Calculated properties

Formula & Symmetry & System & Functional & a* (CIE 1976 L*a*b*) & b* & C* & Flat-surface solar absorptance [%] & Luminous transmittance in daylight (10 nm film) [%] & Spectral bandwidth of optical hyperbolicity [eV] \\
\hline
Tm$_5$As$_2$S$_4$ & P2/m & wavelength: 1064, thickness: 10 & r2SCAN & -6 & -4 & 7 & 69 & 64 & 0.01 \\